Na<sub>2</sub>NiPdF<sub>6</sub> [P2<sub>1</sub>/c]; r²SCAN+U; ρ<sub>calc</sub>: 4.54 g/cm³; energy relative to the most stable decomposition products: 22 meV per atom
Ba<sub>2</sub>Rh<sub>9</sub>In<sub>7</sub> [P6/mmm]; DFT-r2SCAN; ρ<sub>calc</sub>: 8.96 g/cm³; energy relative to the most stable decomposition products: 30 meV per atom; cohesive energy E<sub>c</sub>: 4.30 eV per atom; DOS at E<sub>F</sub>: 0.49 per eV per atom
Tl3Fe5O9 [P-1]; DFT-r2SCAN; ρ<sub>calc</sub>: 7.12 g/cm³; cohesive energy E<sub>c</sub>: 4.59 eV per atom
TlFeCl3 [Cmmm]; r²SCAN+U+rVV10; ρ<sub>calc</sub>: 5.13 g/cm³
Ag<sub>5</sub>Pb<sub>2</sub>O<sub>6</sub> [P-31m]; DFT-r2SCAN; ρ<sub>calc</sub>: 8.80 g/cm³; energy relative to the most stable decomposition products: -10 meV per atom; cohesive energy E<sub>c</sub>: 3.42 eV per atom; DOS at E<sub>F</sub>: 0.10 per eV per atom
ThCo2Sn2 [P4/nmm]; DFT-r2SCAN; ρ<sub>calc</sub>: 9.79 g/cm³; energy relative to the most stable decomposition products: 89 meV per atom; cohesive energy E<sub>c</sub>: 4.64 eV per atom; DOS at E<sub>F</sub>: 0.57 per eV per atom
BiTeI [Pnma]; r²SCAN+D3; ρ<sub>calc</sub>: 6.88 g/cm³; energy relative to the most stable decomposition products: 36 meV per atom; vs observed: BiTeI (P3m1): density = 6.91 g/cm³ (experimental density)
CoNi<sub>2</sub>Be<sub>2</sub>Si<sub>2</sub> [R-3m]; DFT-PBEsol; ρ<sub>calc</sub>: 5.75 g/cm³; DOS at E<sub>F</sub>: 0.25 per eV per atom
Mn4CdZn2Al [I4/mmm]; DFT-r2SCAN; ρ<sub>calc</sub>: 6.65 g/cm³; energy relative to the most stable decomposition products: 81 meV per atom; cohesive energy E<sub>c</sub>: 2.62 eV per atom; DOS at E<sub>F</sub>: 0.46 per eV per atom
CsSr2BrCl4 [I4/mcm]; r²SCAN+rVV10; ρ<sub>calc</sub>: 3.56 g/cm³; energy relative to the most stable decomposition products: 44 meV per atom; cohesive energy E<sub>c</sub>: 4.10 eV per atom
Cs3RbI4 [Im-3m]; DFT-r2SCAN; ρ<sub>calc</sub>: 4.31 g/cm³; energy relative to the most stable decomposition products: 12 meV per atom; cohesive energy E<sub>c</sub>: 2.73 eV per atom
Na<sub>3</sub>Pt<sub>10</sub>Si<sub>5</sub> [R32]; DFT-r2SCAN; ρ<sub>calc</sub>: 11.77 g/cm³; energy relative to the most stable decomposition products: -17 meV per atom; cohesive energy E<sub>c</sub>: 5.35 eV per atom; DOS at E<sub>F</sub>: 0.35 per eV per atom
TiBr<sub>3</sub> [R-3]; r²SCAN+rVV10; ρ<sub>calc</sub>: 4.26 g/cm³; cohesive energy E<sub>c</sub>: 3.78 eV per atom; vs observed: density = 4.24 g/cm³ (rhombohedral, X-ray diffraction); TiBr3 (phase not stated): cohesive energy = 3.41 eV per atom (heats of formation)
MoCrB<sub>4</sub> [P6/mmm]; DFT-r2SCAN; ρ<sub>calc</sub>: 6.36 g/cm³; energy relative to the most stable decomposition products: 50 meV per atom; cohesive energy E<sub>c</sub>: 6.00 eV per atom; DOS at E<sub>F</sub>: 0.28 per eV per atom
Cs<sub>2</sub>HgPb [Cmcm]; DFT-PBE; ρ<sub>calc</sub>: 5.55 g/cm³; energy relative to the most stable decomposition products: 17 meV per atom; cohesive energy E<sub>c</sub>: 1.37 eV per atom
chalcopyrite AgGaS<sub>2</sub> [I-42d]; r²SCAN+rVV10; ρ<sub>calc</sub>: 4.73 g/cm³; energy relative to the most stable decomposition products: -61 meV per atom; cohesive energy E<sub>c</sub>: 3.71 eV per atom; vs observed: density = 4.58 g/cm³
AgBaYTe<sub>3</sub> [Cmcm]; DFT-r2SCAN; ρ<sub>calc</sub>: 6.05 g/cm³; energy relative to the most stable decomposition products: -26 meV per atom; cohesive energy E<sub>c</sub>: 4.13 eV per atom
RbBiHgF6 [P-6]; DFT-r2SCAN; ρ<sub>calc</sub>: 7.61 g/cm³; energy relative to the most stable decomposition products: 5 meV per atom; cohesive energy E<sub>c</sub>: 3.35 eV per atom
AsCl<sub>3</sub> [P2<sub>1</sub>2<sub>1</sub>2<sub>1</sub>]; r²SCAN+rVV10; ρ<sub>calc</sub>: 2.75 g/cm³; energy relative to the most stable decomposition products: -297 meV per atom; cohesive energy E<sub>c</sub>: 2.65 eV per atom
Hg3GeF6 [C2/m]; rev-vdW-DF2; ρ<sub>calc</sub>: 7.10 g/cm³; energy relative to the most stable decomposition products: 22 meV per atom
Ti<sub>4</sub>MoCu [P4/mmm]; DFT-r2SCAN; ρ<sub>calc</sub>: 6.18 g/cm³; energy relative to the most stable decomposition products: 81 meV per atom; cohesive energy E<sub>c</sub>: 4.73 eV per atom; DOS at E<sub>F</sub>: 1.29 per eV per atom
GdPdIn [P-62m]; DFT-r2SCAN; ρ<sub>calc</sub>: 9.43 g/cm³; energy relative to the most stable decomposition products: -44 meV per atom; cohesive energy E<sub>c</sub>: 4.37 eV per atom; DOS at E<sub>F</sub>: 0.56 per eV per atom
Gd<sub>2</sub>Pd<sub>4</sub>PtHg [Cmmm]; DFT-r2SCAN; ρ<sub>calc</sub>: 12.95 g/cm³; energy relative to the most stable decomposition products: -6 meV per atom; cohesive energy E<sub>c</sub>: 4.65 eV per atom; DOS at E<sub>F</sub>: 0.16 per eV per atom
GeSbSe<sub>2</sub>Br [R3m]; r²SCAN+rVV10; ρ<sub>calc</sub>: 5.23 g/cm³; energy relative to the most stable decomposition products: 85 meV per atom; cohesive energy E<sub>c</sub>: 3.06 eV per atom
Ca<sub>2</sub>IrAu [Fm-3m]; DFT-PBE; ρ<sub>calc</sub>: 8.94 g/cm³; energy relative to the most stable decomposition products: 175 meV per atom; cohesive energy E<sub>c</sub>: 4.01 eV per atom; DOS at E<sub>F</sub>: 0.15 per eV per atom
witherite (BaCO3) [Pnma]; DFT-r2SCAN; ρ<sub>calc</sub>: 4.30 g/cm³; cohesive energy E<sub>c</sub>: 6.09 eV per atom; vs observed: density = 4.3 g/cm³ (witherite)
NaInV<sub>2</sub>Cl<sub>6</sub> [P312]; DFT-r2SCAN; ρ<sub>calc</sub>: 3.03 g/cm³; energy relative to the most stable decomposition products: 59 meV per atom; cohesive energy E<sub>c</sub>: 3.65 eV per atom
ZrGeTe3Se [Pnma]; r²SCAN+rVV10; ρ<sub>calc</sub>: 5.99 g/cm³; energy relative to the most stable decomposition products: 3 meV per atom; cohesive energy E<sub>c</sub>: 4.08 eV per atom
LaB<sub>3</sub>O<sub>6</sub> [P2<sub>1</sub>]; DFT-PBE; ρ<sub>calc</sub>: 4.88 g/cm³; energy relative to the most stable decomposition products: 31 meV per atom; cohesive energy E<sub>c</sub>: 6.90 eV per atom; vs observed: LaB3O6 (monoclinic, C2/c): density = 4.18 g/cm³ (single crystal)
TbRhSn2 [Cmcm]; DFT-PBE; ρ<sub>calc</sub>: 9.32 g/cm³; energy relative to the most stable decomposition products: 6 meV per atom; DOS at E<sub>F</sub>: 0.41 per eV per atom
BaSr<sub>2</sub>UO<sub>6</sub> [Pc]; DFT-r2SCAN; ρ<sub>calc</sub>: 6.38 g/cm³; energy relative to the most stable decomposition products: 11 meV per atom; cohesive energy E<sub>c</sub>: 6.15 eV per atom
Zr<sub>3</sub>PdN [I4/mcm]; r²SCAN+rVV10; ρ<sub>calc</sub>: 7.65 g/cm³; energy relative to the most stable decomposition products: 67 meV per atom; cohesive energy E<sub>c</sub>: 6.54 eV per atom; DOS at E<sub>F</sub>: 0.88 per eV per atom